Computed values

At the r2SCANh level, defect chalcopyrite In₂ZnTe₄ shows a volume of the unit cell (14 atoms) of 478.5 Å³.
At the rev-vdW-DF2 level, SnPbSeTe [P4/mmm] shows a cell volume V (4 atoms) of 128.8 Å³.
At the GFN1-xTB (tight binding) level, rhenium molybdenum sulfide (ReMo₃S₈) [Imm2] (remark: doubtful: it relaxed to a cell whose proportions differ from the given one's by over 8%) shows a volume of the unit cell (24 atoms) of 425.7 Å³.
At the r2SCAN+U level, Ca4TiO5 [C2/m] shows a unit cell volume (80 atoms) of 1115 Å³ and a volume per atom of 13.94 Å³.
According to r2SCAN+rVV10, K2NbCl6 [P4/mnc] has a unit cell volume of 473.6 Å³ and a number of formula units Z of 2.
At the r2SCAN+rVV10 level, MnOBr [Pmmn] shows a conventional cell volume (6 atoms) of 106.0 Å³.
At the DFT-HSE06 level, calcium mercury oxide (Ca₃HgO₄) [Pmmn] shows a cell volume V of 262.6 Å³, a number of atoms in the cell of 16 and a volume per atom of 16.41 Å³.
According to PET-OMat-S (machine-learned potential), HfTa5C6 [P-3m1] has a unit-cell volume (Z = 1) of 137.0 Å³.